Sc6Te2Se [C2/m, no. 12] by r2SCAN -> unit cell volume 410.2 Å³, number of atoms in the cell 18, volume per atom 22.79 Å³
Sr2YbTl2H2 [I4/mmm] by r2SCAN -> unit cell volume (Z = 2) 341.7 Å³
MnCr14V [Cmmm, no. 65] by r2SCAN -> unit cell volume (Z = 2) 417.0 Å³, volume per atom 13.03 Å³
IrRu2 [P-3m1, no. 164] by PBEsol -> unit cell volume (3 atoms) 40.73 Å³
TiHfS4 [Imma, no. 74] by PBEsol -> unit cell volume 487.3 Å³, number of formula units Z 4
NaLi2Ti4Nb4Ga9 [P4/nmm] by r2SCAN+rVV10 -> unit cell volume (Z = 2) 687.2 Å³, volume per atom 17.18 Å³
YTaCu2Si4 [P4mm] by PBE -> unit cell volume (8 atoms) 127.9 Å³
Co8W [I4/mmm, no. 139] by PBEsol -> unit cell volume (18 atoms) 193.9 Å³
Cu3Ti3S8 [R-3m] by r2SCAN -> unit cell volume (hexagonal axes) 742.1 Å³, number of formula units Z 3
W3V2Zr [Cmmm, no. 65] by LDA -> unit cell volume (Z = 2) 182.4 Å³
NbTi3Li2O8 [P4_332, no. 212] by PET-OMat-S (machine-learned potential) -> unit cell volume (56 atoms) 621.7 Å³
bonacinaite (ScAsO4·2H2O) by r2SCAN+rVV10 -> unit cell volume 517.9 Å³, number of atoms in the cell 48
AuAlSe2 [I-42d] by SCAN -> unit cell volume 383.1 Å³, number of formula units Z 4
clinocervantite (SbO2) by optB88-vdW -> unit cell volume (24 atoms) 318.7 Å³
GeCl2 [Fdd2, no. 43] by rev-vdW-DF2 -> unit cell volume (Z = 8) 650.6 Å³
GaTlPAs [P3m1, no. 156] by PBEsol -> unit cell volume (4 atoms) 99.25 Å³, volume per atom 24.81 Å³
In3Ba7O2 [I4/mmm, no. 139] by r2SCAN -> unit cell volume (24 atoms) 869.0 Å³
ZnMgSe2 [I-42d, no. 122] by PBEsol -> unit cell volume (16 atoms) 387.4 Å³
In2RhPt [P4/mmm, no. 123] by PBEsol -> unit cell volume (Z = 1) 67.06 Å³, volume per atom 16.76 Å³
Rb2LiFeF6 [P4/mmm] by HSE06 -> unit cell volume 151.7 Å³, number of formula units Z 1
GeSnO4 [Cmmm, no. 65] by PBEsol -> unit cell volume (12 atoms) 129.5 Å³, volume per atom 10.80 Å³
Sn8AlSr4 [Pmm2, no. 25] by r2SCAN -> unit cell volume 410.3 Å³, number of formula units Z 1
MnWSc [Imma, no. 74] by r2SCAN -> unit cell volume 202.4 Å³, number of formula units Z 4, volume per atom 16.87 Å³
NiPtIrHf [Pmmm, no. 47] by r2SCAN -> unit cell volume 59.21 Å³, number of atoms in the cell 4, volume per atom 14.80 Å³